Calculated properties

## La3IrAl3Si2 (space group P-62m)
DFT-r2SCAN results
interband ε_2 at 0.5 eV: 6.7
interband ε_2 at 0.75 eV: 11
interband ε_2 at 1 eV: 15
interband ε_2 at 1.25 eV: 18
interband ε_2 at 1.5 eV: 24
interband ε_2 at 2 eV: 22

## NiSi(011) (Pnma) on LaRh(010) (Cmcm)
r²SCAN+rVV10 results
ideal work of separation (W_sep): 2.77 J/m²
closest atomic contact across the interface: 2.37 Å
work function of NiSi minus that of LaRh: 1.90 eV